First-principles data

Compound  Symmetry  Method  Result
InLa  Cmcm  r²SCAN  worst-axis resistivity scaling figure of merit ρ<sub>0</sub> × λ 43.1 ×10⁻¹⁶ Ω m²
AgSb<sub>6</sub>Te<sub>10</sub>  R-3m  r²SCAN+rVV10  worst-axis resistivity scaling figure of merit ρ<sub>0</sub> × λ 209 ×10⁻¹⁶ Ω m²
Ta3V2B6  Cmmm  r²SCAN  worst-axis resistivity scaling figure of merit ρ<sub>0</sub> × λ 14.8 ×10⁻¹⁶ Ω m²
Zn<sub>3</sub>AgBa  Fmm2  r²SCAN  worst-axis resistivity scaling figure of merit ρ<sub>0</sub> × λ 26.1 ×10⁻¹⁶ Ω m²
Al<sub>5</sub>Ag<sub>2</sub>Sr  Immm  r²SCAN  worst-axis resistivity scaling figure of merit ρ<sub>0</sub> × λ 22.3 ×10⁻¹⁶ Ω m²
Al<sub>5</sub>Co<sub>6</sub>W  Cmmm  r²SCAN  worst-axis resistivity scaling figure of merit ρ<sub>0</sub> × λ 75.9 ×10⁻¹⁶ Ω m²
Au<sub>3</sub>Mn  I4/mmm  r²SCAN  worst-axis resistivity scaling figure of merit ρ<sub>0</sub> × λ 12.2 ×10⁻¹⁶ Ω m²
Pd<sub>5</sub>IrZr<sub>6</sub>  Immm  r²SCAN  worst-axis resistivity scaling figure of merit ρ<sub>0</sub> × λ 17.3 ×10⁻¹⁶ Ω m²
Sc<sub>5</sub>AsSe<sub>4</sub>  Immm  r²SCAN  worst-axis resistivity scaling figure of merit ρ<sub>0</sub> × λ 14.1 ×10⁻¹⁶ Ω m²
Al<sub>16</sub>Co<sub>3</sub>Y<sub>4</sub>  P4/mmm  r²SCAN  worst-axis resistivity scaling figure of merit ρ<sub>0</sub> × λ 98.5 ×10⁻¹⁶ Ω m²
InNiLa<sub>4</sub>  P2<sub>1</sub>/m  r²SCAN  worst-axis resistivity scaling figure of merit ρ<sub>0</sub> × λ 36.8 ×10⁻¹⁶ Ω m²; spin polarization of the current 2 %
Ir<sub>3</sub>Y<sub>2</sub>Si<sub>5</sub>  Ibam  r²SCAN  worst-axis resistivity scaling figure of merit ρ<sub>0</sub> × λ 36.0 ×10⁻¹⁶ Ω m²
In<sub>3</sub>Au<sub>10</sub>  P6<sub>3</sub>/m  r²SCAN  worst-axis resistivity scaling figure of merit ρ<sub>0</sub> × λ 14.8 ×10⁻¹⁶ Ω m²
Ti<sub>3</sub>NiCu<sub>2</sub>S<sub>8</sub>  R-3m  r²SCAN  worst-axis resistivity scaling figure of merit ρ<sub>0</sub> × λ 251 ×10⁻¹⁶ Ω m²
Ni<sub>3</sub>La<sub>2</sub>  Immm  r²SCAN  worst-axis resistivity scaling figure of merit ρ<sub>0</sub> × λ 34.1 ×10⁻¹⁶ Ω m²
IrSr  P6<sub>3</sub>/mmc  r²SCAN  worst-axis resistivity scaling figure of merit ρ<sub>0</sub> × λ 132 ×10⁻¹⁶ Ω m²
Zr<sub>3</sub>BaSe<sub>6</sub>  P2<sub>1</sub>/m  r²SCAN+rVV10  worst-axis resistivity scaling figure of merit ρ<sub>0</sub> × λ 384 ×10⁻¹⁶ Ω m²
Ba2PdPtGa6  R-3m  r²SCAN  worst-axis resistivity scaling figure of merit ρ<sub>0</sub> × λ 48.2 ×10⁻¹⁶ Ω m²
ZnScLa<sub>4</sub>  P4/mmm  r²SCAN  worst-axis resistivity scaling figure of merit ρ<sub>0</sub> × λ 39.8 ×10⁻¹⁶ Ω m²; spin polarization of the current -19 %
Be<sub>2</sub>PdZr<sub>2</sub>  P4/mbm  r²SCAN  worst-axis resistivity scaling figure of merit ρ<sub>0</sub> × λ 34.2 ×10⁻¹⁶ Ω m²
La2AlSn2  C2/m  r²SCAN  worst-axis resistivity scaling figure of merit ρ<sub>0</sub> × λ 100 ×10⁻¹⁶ Ω m²
CuHf<sub>3</sub>C  Cmcm  r²SCAN  worst-axis resistivity scaling figure of merit ρ<sub>0</sub> × λ 31.7 ×10⁻¹⁶ Ω m²
Pt<sub>2</sub>EuCeGe<sub>4</sub>  Amm2  r²SCAN  worst-axis resistivity scaling figure of merit ρ<sub>0</sub> × λ 44.4 ×10⁻¹⁶ Ω m²
AuAgPtBa<sub>6</sub>  P-31c  r²SCAN  worst-axis resistivity scaling figure of merit ρ<sub>0</sub> × λ 68.7 ×10⁻¹⁶ Ω m²